{"formula": "GaB3N3As", "sg": "P3m1", "xc": "HSE12s", "bulk modulus B [GPa]": 237}
{"formula": "W2ZrTa3C3", "sg": "No. 156", "xc": "MACE-MPA-0 (machine-learned potential)", "remark": "doubtful: the cell is unstable against strain in DFT", "bulk modulus B [GPa]": 251}
{"formula": "Ag2Au2PtPdY2", "sg": "No. 21", "xc": "DFT-r2SCAN", "bulk modulus B [GPa]": 117}
{"formula": "AlFe4Ti", "sg": "No. 216", "xc": "DFT-r2SCAN", "bulk modulus B [GPa]": 155}
{"formula": "cubic WCaBa2O6", "xc": "MACE-MPA-0 (machine-learned potential)", "bulk modulus B [GPa]": 108}
{"formula": "VTa2SiC4", "sg": "No. 156", "xc": "DFT-HSE06", "bulk modulus B [GPa]": 221}
{"formula": "Hf8N5", "sg": "P-4m2", "xc": "DFT-r2SCAN", "bulk modulus B [GPa]": 213}
{"formula": "HfCdN2", "sg": "No. 156", "xc": "DFT-PBEsol", "bulk modulus B [GPa]": 184}
{"formula": "Pb4Na3KTe2Se4", "sg": "No. 166", "xc": "r²SCAN+rVV10", "bulk modulus B [GPa]": 36}
{"formula": "ZnNa2Br4", "sg": "No. 62", "xc": "r²SCAN+rVV10", "bulk modulus B [GPa]": 18}
{"formula": "AgGaAl4", "sg": "P21/m", "xc": "DFT-r2SCAN", "bulk modulus B [GPa]": 89}
{"formula": "Sr2GeN2", "sg": "No. 135", "xc": "DFT-r2SCAN", "bulk modulus B [GPa]": 69}
{"formula": "Ta3Mg5N8", "sg": "No. 166", "xc": "DFT-r2SCAN", "bulk modulus B [GPa]": 212}
{"formula": "Al2InSc2N5", "sg": "No. 160", "xc": "SevenNet-0+D3(BJ) (machine-learned potential)", "bulk modulus B [GPa]": 224}
{"formula": "YbNaSe2", "sg": "No. 166", "xc": "DFT-r2SCAN", "bulk modulus B [GPa]": 40}
{"formula": "C21H18O7", "sg": "No. 1", "xc": "r²SCAN+rVV10", "bulk modulus B [GPa]": 12}